crystal	space group	system	method	remark	result
Al(SeO4)F	C2/c	-	HSE	-	calculated band gap 5.79 eV
Ba2Ca7	P-31m	-	GGA-PBEsol	-	formation energy 0.03 eV per atom
MnBO3	R-3c	-	r²SCAN	-	formation energy -2.34 eV per atom
MnCoGa (11-20) surface	P3m1	-	r²SCAN	-	work function 4.60 eV
LiSrP	P-6m2	-	r²SCAN	-	quadrupole coupling size (Sr) 34.9 MHz; highest NQR line (Sr) 5.81 MHz; field gradient Vzz (P) 1.23 ×10²¹ V/m²; field gradient's asymmetry (P) 0.00
tetragonal perovskite SrNbO3	I4/mcm	-	r²SCAN	-	mean Bader basin volume (Sr) 16.4 Å³; mean Bader basin volume (Nb) 9.8 Å³; mean Bader basin volume (O) 13.1 Å³
RbCrV2O7	P2/c	-	r2SCAN+U	-	bulk over shear modulus 1.61; longitudinal sound speed 5.51 km/s; transverse sound speed 3.21 km/s; mean sound speed 3.56 km/s; Debye temperature 457 K; minimum lattice thermal conductivity 1.2 W/(m K)
CsPr2LuI2O12	P-3	-	r2SCAN0	4f levels left out	calculated band gap 6.24 eV
ordered MgTe0.8S0.2	I-4m2	p-type carriers	r2SCAN + SOC	-	highest power factor over relaxation time (300 K) 6.5 ×10¹⁰ W/(m K² s); highest power factor over relaxation time (600 K) 20 ×10¹⁰ W/(m K² s); highest power factor over relaxation time (900 K) 36 ×10¹⁰ W/(m K² s)
LuAuGe	P63mc	-	r²SCAN	-	permittivity at 633 nm (ε1) 22; permittivity at 633 nm (ε2) 23
MgBeO2	I-42d	temperature: 300, grain: 20	Boltzmann equation in r2SCAN+rVV10	-	mean lattice thermal conductivity at 300 K by the Boltzmann equation in r2SCAN 33.07 W/(m K); lattice thermal conductivity in its worst direction at 300 K by the Boltzmann equation in r2SCAN 30.14 W/(m K); ratio of the best direction's lattice thermal conductivity to the worst's at 300 K by the Boltzmann equation in r2SCAN 1.15; mean width of the phonons, as a share of their frequency, at 300 K by the Boltzmann equation in r2SCAN 0.60 %; share of the lattice thermal conductivity that is tunnelling between modes at 300 K by the Boltzmann equation in r2SCAN 1.34 %; mean lattice thermal conductivity in r2SCAN with dispersion forces at 300 K in grains of 20 nm 11.4 W/(m K)
Mg4Rh2Cu	R-3m	-	r²SCAN	-	mean Bader basin volume (Mg) 6.5 Å³; mean Bader basin volume (Rh) 36.2 Å³; mean Bader basin volume (Cu) 18.2 Å³
largely disordered Zn3Zr/a-HfO2 interface, with 4.5 O/nm² at the interface	-	-	r2SCAN with HSE06 band edges	a learned potential made the glass; doubtful	hole barrier 3.973 eV
RhIr4Al5	P4/mmm	-	r²SCAN	-	density 12.51 g/cm³; mean distance to the nearest neighbour 2.583 Å; lattice constant a 2.990 Å; lattice constant c 14.96 Å; mean distance from the Ir site to its 8 nearest neighbours 2.594 Å
ordered La2Mg0.5Zn0.5	P4/mmm	-	r²SCAN	-	field gradient Vzz (Mg) -0.06 ×10²¹ V/m²; field gradient's asymmetry (Mg) 0.00; quadrupole coupling size (Mg) 0.270 MHz; highest NQR line (Mg) 0.081 MHz; field gradient Vzz (Zn) -1.69 ×10²¹ V/m²; field gradient's asymmetry (Zn) 0.00
Na3Ag3CdCl8	R-3m	-	r²SCAN	-	volume 23.1 Å³ per atom
ErCoGa	Pnma	-	r²SCAN	-	mean interband ε2 from 800 to 2500 nm 36
LaY2Co4Ga2	C2/m	-	r²SCAN	metallic, and in good metals electrons carry most of the heat	bulk over shear modulus 2.58; longitudinal sound speed 4.36 km/s; transverse sound speed 2.20 km/s; mean sound speed 2.47 km/s; Debye temperature 277 K; minimum lattice thermal conductivity 0.69 W/(m K)
CrAsF	Pc	-	r2SCAN+rVV10	-	cohesive energy 3.77 eV/atom; density 4.88 g/cm³
LiBaCuAs2	I-4m2	-	r²SCAN	-	absorption of a small sphere in water (400 to 700 nm) 12 μm²/μm³; absorption of a small sphere in water (700 to 1350 nm) 3.1 μm²/μm³
B2 CoGa	-	double counting: fixed, kelvin: 600	r2SCAN+DMFT at 600 K with a fixed double counting	-	magnetic ions' share of the states at the poorer edge of the gap by DMFT, taken as 0 if there is no gap or a wide band sets it 0.00 %
USbTe	I4/mmm	-	r²SCAN	doubtful	lowest optical phonon at the zone centre (negative if imaginary) 52.97 cm⁻¹
Ba3ZrS5	I4/mcm	-	r2SCAN+rVV10	-	elastic constant (C11) 65.5 GPa; elastic constant (C12) 19.9 GPa; elastic constant (C13) 32.6 GPa; elastic constant (C33) 76.3 GPa; elastic constant (C44) 29.4 GPa; elastic constant (C66) 24.0 GPa
BiRhS2	P3m1	-	r2SCAN+rVV10	-	exfoliation energy 65.8 meV/Å²; exfoliation energy 175 meV/atom; exfoliation energy from a better stacking 69.7 meV/Å²; layer states at Fermi level 0.16 per eV per atom; layer step in vacuum level 3.20 eV